Calculated properties

| Formula | Space group | Functional | Result |
|---|---|---|---|
| Pb2LiSbS4 | Imma | DFT-r2SCAN | energy above hull 59 meV/atom; cohesive energy 3.36 eV/atom; states at Fermi level 0.003 per eV per atom; unenhanced Sommerfeld coefficient 0.048 mJ/(mol K²); density 5.96 g/cm³; formation energy with spin-orbit coupling -0.607 eV/atom |
| Y4NS2 | R-3m | DFT-r2SCAN | energy above hull 19 meV/atom; cohesive energy 5.72 eV/atom; states at Fermi level 0.27 per eV per atom; unenhanced Sommerfeld coefficient 4.48 mJ/(mol K²); density 4.88 g/cm³ |
| LaYAs2 | P4/mmm | r2SCAN+rVV10 | energy above hull 48 meV/atom; cohesive energy 5.46 eV/atom; states at Fermi level 0.06 per eV per atom; unenhanced Sommerfeld coefficient 0.52 mJ/(mol K²); density 5.79 g/cm³ |
| CuBa2Si3 | Fmmm | DFT-r2SCAN | energy above hull 0.0 meV/atom; cohesive energy 4.16 eV/atom; states at Fermi level 0.17 per eV per atom; unenhanced Sommerfeld coefficient 2.40 mJ/(mol K²); density 4.63 g/cm³ |